DFT results

[DFT-r2SCAN] half-Heusler HfCoSb: magnetic moment per atom = 0.00 Bohr magnetons per atom
[r²SCAN+U] CeNbO4 (space group C2/c): magnetic moment per atom = 0.17 Bohr magnetons per atom
[OFR2] NiRh2 (space group No. 71): magnetic moment per atom = 0.00 Bohr magnetons per atom
[r²SCAN+U] Sr2CoTiO6 (space group Fm-3m): magnetic moment per atom = 0.00 Bohr magnetons per atom
[DFT (LDA)] Au2Be (space group No. 139): magnetic moment per atom = 0.00 Bohr magnetons per atom
[DFT-r2SCAN] SrHg2F8 (space group No. 82): magnetic moment per atom = 0.00 Bohr magnetons per atom
[WC] VAu3 (space group Pm-3m), spins up-up-down-down: magnetic moment per atom = 0.00 Bohr magnetons per atom
[DFT-r2SCAN] Co3CuAl2 (space group P4mm), +3% biaxial strain in the (001) plane, other dimensions held: magnetic moment per atom = 0.71 Bohr magnetons per atom
[DFT-r2SCAN] ThIrGa (space group No. 189): magnetic moment per atom = 0.00 Bohr magnetons per atom
[DFT-r2SCAN] Ba2EuSbO6 (space group No. 225): magnetic moment per atom = 0.60 Bohr magnetons per atom
[r²SCAN+U] Rb2V3O8 (space group P4bm): magnetic moment per atom = 0.08 Bohr magnetons per atom
[B3LYP] KAu31S16 (space group R-3m): magnetic moment per atom = 0.00 Bohr magnetons per atom
[r²SCAN-L] PtCuF4 (space group Immm), +3% uniaxial strain along [100]: magnetic moment per atom = 0.11 Bohr magnetons per atom
[DFT-r2SCAN] ordered MgSiSb0.5P1.5 (space group No. 5): magnetic moment per atom = 0.00 Bohr magnetons per atom
[MS-PBEl] NiCoSe2 (space group No. 166): magnetic moment per atom = 0.19 Bohr magnetons per atom
[optB88-vdW] NiAgIr6 (space group No. 123): magnetic moment per atom = 0.30 Bohr magnetons per atom
[DFT-r2SCAN] TaCo2Ni (space group I-4m2): magnetic moment per atom = 0.52 Bohr magnetons per atom
[DFT-HSE06] Cu2BeSnS4 (space group No. 82): magnetic moment per atom = 0.00 Bohr magnetons per atom
[DFT-r2SCAN] Lu2ScTcC4 (space group No. 71): magnetic moment per atom = 0.00 Bohr magnetons per atom
[DFT-r2SCAN] FrCr5S8 (space group C2/m): magnetic moment per atom = 0.00 Bohr magnetons per atom
[r²SCAN+U] NdMnO4 (space group I41/amd) (remark: 4f moments left out): magnetic moment per atom = 0.00 Bohr magnetons per atom
[DFT-r2SCAN] La3PtSn3 (space group C2/m): magnetic moment per atom = 0.11 Bohr magnetons per atom
[DFT-r2SCAN] YZr (space group No. 57): magnetic moment per atom = 0.10 Bohr magnetons per atom
[r²SCAN+U] LiCo3Fe7GeO16 (space group No. 160) (remark: the magnetic order is undecided): magnetic moment per atom = 1.14 Bohr magnetons per atom